Task: estimate the r2SCAN+rVV10 result for I-42d SiO2(100) on P-4m2 AlGaAs2(100) [zincblende (110)].
Answer: shortest interatomic distance across the interface 1.73 angstrom

Q: What does r2SCAN+rVV10 give for a PdCoO2(01-15)/Ba4As2O(001) stack?
A: The shortest interatomic distance across the interface is 2.34 angstrom and the interface dipole is 1.16 eV.

Task: estimate the r2SCAN+rVV10 result for a TaSi2(10-10)/BiOCl(001) stack.
Answer: shortest interatomic distance across the interface 2.47 angstrom

Q: What does r2SCAN+rVV10 give for an Al(111)/In4Sn3O12(001) stack?
A: The shortest interatomic distance across the interface is 1.78 angstrom and the interface dipole is -0.68 eV.

Q: What does r2SCAN+rVV10 give for a Fe3Si(110)/hexagonal Si3N4(10-10) stack?
A: The shortest interatomic distance across the interface is 1.92 angstrom and the interface dipole is -0.722 eV.

Q: What does r2SCAN+rVV10 give for a HfTe3(101)/InAs(110) stack, fit 2?
A: The shortest interatomic distance across the interface is 2.68 angstrom and the interface dipole is -0.0240 eV.

Task: estimate the r2SCAN+rVV10 result for an Ag(100)/Pb2O3(10-1) stack.
Answer: shortest interatomic distance across the interface 2.23 angstrom and interface dipole -0.664 eV

Task: estimate the r2SCAN+rVV10 result for P63/mmc CuS(0001) on Pm-3m NdZn(111).
Answer: shortest interatomic distance across the interface 2.37 angstrom

Q: What does r2SCAN+rVV10 give for a hexagonal Co(0001)/CuCrO2(1-102) stack?
A: The shortest interatomic distance across the interface is 1.98 angstrom and the interface dipole is 0.780 eV.

Task: estimate the r2SCAN+rVV10 result for a TaB2(10-12)/BaTe(100) stack.
Answer: shortest interatomic distance across the interface 2.82 angstrom and interface dipole 1.30 eV

Q: What does r2SCAN+rVV10 give for an AuSn(0001)/Hf3Te2(001) stack?
A: The shortest interatomic distance across the interface is 2.80 angstrom.

Q: What does r2SCAN+rVV10 give for an Ir2P(111)/SrTe(100) stack?
A: The shortest interatomic distance across the interface is 2.70 angstrom and the interface dipole is 1.70 eV.

Task: estimate the r2SCAN+rVV10 result for Pnma ZrGe(110) on I-42d MgGeAs2(110).
Answer: shortest interatomic distance across the interface 2.40 angstrom and interface dipole -0.53 eV

Task: estimate the r2SCAN+rVV10 result for a Nb4AlC3(0001)/Zr3N4(100) stack.
Answer: shortest interatomic distance across the interface 2.17 angstrom and interface dipole 0.995 eV

Q: What does r2SCAN+rVV10 give for a Pt(100)/tetragonal BaTiO3(100) stack?
A: The shortest interatomic distance across the interface is 2.10 angstrom and the interface dipole is 1.18 eV.

Task: estimate the r2SCAN+rVV10 result for an IrO2(101)/hexagonal CdSe(10-10) stack.
Answer: shortest interatomic distance across the interface 2.31 angstrom and interface dipole 0.02 eV